Computed values

r²SCAN+rVV10 run on Ba2PbPaS6 [No. 14] finished: ρλ along the worst axis = 65.8 ×10⁻¹⁶ Ω m²
r2SCAN run on NbV3Ru4 [No. 123] finished: ρλ along the worst axis = 53.4 ×10⁻¹⁶ Ω m²
r²SCAN+rVV10 run on MgIn15Bi4 [P4/mmm] finished: ρλ along the worst axis = 23.5 ×10⁻¹⁶ Ω m²
r2SCAN run on Ba7Au2In2 [No. 65] finished: ρλ along the worst axis = 36.7 ×10⁻¹⁶ Ω m², spin polarization of the current = -3 %
r2SCAN run on DyAgSn [No. 186] finished: ρλ along the worst axis = 138 ×10⁻¹⁶ Ω m²
r2SCAN run on ZrPtAu [No. 63] finished: ρλ along the worst axis = 17.4 ×10⁻¹⁶ Ω m²
r2SCAN run on Sc2CoAu [P4/mmm] finished: ρλ along the worst axis = 15.2 ×10⁻¹⁶ Ω m², spin polarization of the current = 66 %
r2SCAN run on Sc3Zn4Ge4 [No. 12] finished: ρλ along the worst axis = 30.2 ×10⁻¹⁶ Ω m²